Computed values

TaAl in P4/mmm | r2SCAN | unit-cell volume (2 atoms) 33.12 Å³ | volume per atom 16.56 Å³